Computed values

With r²SCAN+rVV10, we obtain for AsCa4I2Sb (space group #10) an average volume per atom of 32 A^3/atom.